1. Mg2Zn5 (Ibam): r2SCAN mean Bader charge on magnesium atoms 1.55 e, mean Bader charge on zinc atoms -0.62 e
2. Ru2BiSb (P21/c), 2 + 2 superlattice: r2SCAN volume 19.4 Å^3/atom
3. CaNb2O4 (Pbcm), hole transport: HSE06 + SOC Seebeck coefficient (1e+18 cm⁻³ doping, 900 K) 592 μV K⁻¹, Seebeck coefficient (1e+19 cm⁻³ doping, 900 K) 395 μV K⁻¹, Seebeck coefficient (1e+20 cm⁻³ doping, 900 K) 207 μV K⁻¹, Seebeck coefficient (1e+21 cm⁻³ doping, 900 K) 78 μV K⁻¹
4. KIrCl6 (F-43m): r2SCAN+rVV10 shear modulus μ 5.6 GPa, Young's modulus (Y) 15.1 GPa, Poisson's ratio ν 0.35, ρ_calc 3.40 g/cm3, bulk modulus under hydrostatic loading 17.1 GPa, universal anisotropy index A^U 2.1
5. ordered TiIn0.5Al1.5 (Cmmm): TPSS DOS within ~0.2 eV of E_F 0.457 states/eV per atom
6. Cd3(TeO3)2Cl2 (C2/m): r2SCAN+rVV10 formation enthalpy -1.27 eV per atom
7. Ni7Fe22O40 (P-1): derived from the RPA on the spins' coupling (on r2SCAN+U's orbitals) magnitude of the RPA energy difference between FM and the most stable non-FM spin configuration 185 meV per magnetic atom
8. TiO2 (Pnma): r2SCAN shear modulus μ 23.3 GPa, Young's modulus (Y) 54.0 GPa, Poisson's ratio ν 0.16, ρ_calc 2.69 g/cm3, bulk modulus under hydrostatic loading 15.0 GPa, universal anisotropy index A^U 6.7 [expt.: TiO2 (phase not stated): Young's modulus 293 GPa; TiO2 (rutile, P42/mnm): shear modulus 113.1 GPa, Poisson's ratio 0.27 (ceramic, fully dense), density 4.26 g/cm³ (white pigment), bulk modulus 211 GPa]
9. Se2Br (C2/m): r2SCAN+rVV10 hole eff. mass (c direction) 0.25 m_0, effective hole mass parallel to b 1.4 m_0, hole effective mass along a* 1.5 m_0
10. CdSiN2 (I-42d): r2SCAN maximum longitudinal piezoelectric stress coefficient 0.65 C/m², maximum longitudinal piezoelectric strain coefficient 2.5 pC/N, highest piezoelectric d constant for shear deformation 4.6 pC/N, unsigned hydrostatic piezo coefficient d_h 0.0 pC/N, largest longitudinal piezoelectric voltage constant 25.3 mV m/N, largest electromechanical coupling k_t² 1.2 %
11. amorphous Se40Sb39Ge21: r2SCAN+rVV10 (remark: a learned potential made the glass) constant-volume specific heat (harmonic approximation, 500 K) 0.261 kJ/(kg K), constant-volume specific heat (harmonic approximation, 600 K) 0.262 kJ/(kg K)
12. Pd(O2)Cl2 (P-1): HSE06 computed band-gap energy 2.68 eV